1. LiMn2O4 (Imma): r²SCAN density 4.31 g/cm³, cohesive energy 4.92 eV/atom [expt.: LiMn2O4 (Fd-3m): density 4.31 g/cm³]
2. NbAu2 (P6/mmm): r²SCAN density 15.66 g/cm³, energy above competing phases -29 meV/atom, cohesive energy 4.59 eV/atom, states at Fermi level 0.27 per eV per atom
3. VF3 (I4/mcm): r2SCAN+U density 3.25 g/cm³, energy above competing phases 9 meV/atom [expt.: VF3 (hexagonal, R-3c): density 3.363 g/cm³]
4. HgZnTe2 (I-42d): r²SCAN density 6.82 g/cm³, energy above competing phases 5 meV/atom, cohesive energy 1.99 eV/atom
5. Cu2ZrSeS2 (Pmma): r²SCAN density 5.26 g/cm³, energy above competing phases 41 meV/atom, cohesive energy 4.60 eV/atom
6. Co3Ni (Pm-3m): r²SCAN density 9.14 g/cm³, energy above competing phases 14 meV/atom, cohesive energy 4.72 eV/atom, states at Fermi level 0.73 per eV per atom
7. Zr3TiGe2O12 (C2): PBE0 density 5.80 g/cm³
8. Zr4CoGe (I422): r²SCAN density 7.08 g/cm³, cohesive energy 5.67 eV/atom, states at Fermi level 0.777 per eV per atom
9. CsTl7(TeO3)4 (Pc): r2SCAN+rVV10 density 7.71 g/cm³, energy above competing phases 3 meV/atom, cohesive energy 3.66 eV/atom
10. ThCoNi4 (Amm2): r²SCAN density 10.52 g/cm³, cohesive energy 5.15 eV/atom, states at Fermi level 0.733 per eV per atom
11. MgH(BH4) (P61): r²SCAN density 0.76 g/cm³, energy above competing phases 28 meV/atom, cohesive energy 3.02 eV/atom
12. TlBa2O3Br (P-6m2): r²SCAN density 6.04 g/cm³, energy above competing phases -23 meV/atom, cohesive energy 4.42 eV/atom